DFT results

Within PBEsol, rhombohedral La2Ni7 is found to have a cell volume (hexagonal axes) of 771.6 Å³ and a number of atoms in the cell of 54. Within PBEsol, MgIn2SnN4 (Pm) is found to have a cell volume (8 atoms) of 118.0 Å³ and a volume per atom of 14.75 Å³. Within r2SCAN+rVV10, cubic Nb3Sn is found to have a cell volume of 148.0 Å³ and a number of formula units Z of 2. Within BEEF-vdW, NaMnSe2 (I-4m2) is found to have a cell volume of 194.1 Å³ and a number of atoms in the cell of 8. Within r2SCAN+rVV10, CsHfZrTi4GaSi9Te2 (Pmm2) is found to have a cell volume (19 atoms) of 342.4 Å³. wurtzite CdSe was studied in r2SCAN+rVV10, where its cell volume (4 atoms) equals 113.7 Å³ and its volume per atom equals 28.42 Å³. HfZrO4 (P-1) was studied in r2SCAN, where its cell volume equals 140.0 Å³, its number of atoms in the cell equals 12 and its volume per atom equals 11.67 Å³. Within PBE+U, K3NaMn2F8 (P-3m1) is found to have a cell volume (14 atoms) of 254.8 Å³. MgCo4In3 (P4/mmm) was studied in MACE-MPA-0 (machine-learned potential), where its cell volume equals 119.5 Å³ and its number of atoms in the cell equals 8. PdNiGe2 (P21/m) was studied in PBE, where its cell volume equals 121.3 Å³ and its number of formula units Z equals 2. NaH3Si2O6 (Fdd2) was studied in MACE-MPA-0 (machine-learned potential), where its cell volume (192 atoms) equals 2172 Å³. VFe8 (I4/mmm) was studied in PBEsol (remark: doubtful), where its cell volume (Z = 2) equals 198.7 Å³.